r²SCAN+rVV10 gives C2H12FeN10O6 [P-1] a Fe 3d contribution to N(EF) in states per eV per Fe atom of 0.90, a C 2p contribution to N(EF) in states per eV per C atom of 0.014, an O 2p contribution to N(EF) in states per eV per O atom of 0.002, a N 2p contribution to N(EF) in states per eV per N atom of 0.068 and a H 1s contribution to N(EF) in states per eV per H atom of 0.001.

r2SCAN meta-GGA gives UVP [#62] a U 6d contribution to N(EF) in states per eV per U atom of 0.25, a U 5f contribution to N(EF) in states per eV per U atom of 1.37, a V 3d contribution to N(EF) in states per eV per V atom of 0.80 and a P 3p contribution to N(EF) in states per eV per P atom of 0.052.

r²SCAN+rVV10 gives PdPtBi6 [#12] a Pd 4d contribution to N(EF) in states per eV per Pd atom of 0.34, a Pt 5d contribution to N(EF) in states per eV per Pt atom of 0.36, a Bi 6s contribution to N(EF) in states per eV per Bi atom of 0.082 and a Bi 6p contribution to N(EF) in states per eV per Bi atom of 0.45.

r2SCAN meta-GGA predicts that Sc3Fe2Ga6 [#62] has a Sc 3d contribution to N(EF) in states per eV per Sc atom of 0.62, a Fe 3d contribution to N(EF) in states per eV per Fe atom of 0.74, a Ga 4s contribution to N(EF) in states per eV per Ga atom of 0.024 and a Ga 4p contribution to N(EF) in states per eV per Ga atom of 0.20.

r2SCAN meta-GGA gives Zr2AgGa2 [#12] a Zr 4d contribution to N(EF) in states per eV per Zr atom of 0.75, an Ag 4d contribution to N(EF) in states per eV per Ag atom of 0.077, a Ga 4s contribution to N(EF) in states per eV per Ga atom of 0.009 and a Ga 4p contribution to N(EF) in states per eV per Ga atom of 0.21.

r2SCAN meta-GGA predicts that Nb5Mo5Si6 [#8] has a Nb 4d contribution to N(EF) in states per eV per Nb atom of 0.66, a Mo 4d contribution to N(EF) in states per eV per Mo atom of 0.90 and a Si 3p contribution to N(EF) in states per eV per Si atom of 0.12.

r2SCAN meta-GGA predicts that Zr2Au6Al [C2/m] has a Zr 4d contribution to N(EF) in states per eV per Zr atom of 0.60, an Au 5d contribution to N(EF) in states per eV per Au atom of 0.051 and an Al 3p contribution to N(EF) in states per eV per Al atom of 0.15.

r2SCAN meta-GGA gives Y2Pd3Cu2 [#12] an Y 4d contribution to N(EF) in states per eV per Y atom of 0.56, a Pd 4d contribution to N(EF) in states per eV per Pd atom of 0.18 and a Cu 3d contribution to N(EF) in states per eV per Cu atom of 0.091.

r2SCAN meta-GGA gives ZrPd6Au2 [#136] a Zr 4d contribution to N(EF) in states per eV per Zr atom of 0.41, a Pd 4d contribution to N(EF) in states per eV per Pd atom of 0.30 and an Au 5d contribution to N(EF) in states per eV per Au atom of 0.10.

r2SCAN meta-GGA predicts that CuV2Te4 [#6] has a Cu 3d contribution to N(EF) in states per eV per Cu atom of 0.21, a V 3d contribution to N(EF) in states per eV per V atom of 0.72, a Te 5s contribution to N(EF) in states per eV per Te atom of 0.008 and a Te 5p contribution to N(EF) in states per eV per Te atom of 0.32.

r2SCAN meta-GGA predicts that HfPd2 [#63] has a Hf 5d contribution to N(EF) in states per eV per Hf atom of 0.73 and a Pd 4d contribution to N(EF) in states per eV per Pd atom of 0.11.

r²SCAN+rVV10 predicts that La4SiBiTe2 [#10] has a La 5d contribution to N(EF) in states per eV per La atom of 0.45, a La 4f contribution to N(EF) in states per eV per La atom of 0.063, a Si 3p contribution to N(EF) in states per eV per Si atom of 0.10, a Bi 6s contribution to N(EF) in states per eV per Bi atom of 0.001, a Bi 6p contribution to N(EF) in states per eV per Bi atom of 0.072 and a Te 5s contribution to N(EF) in states per eV per Te atom of 0.002.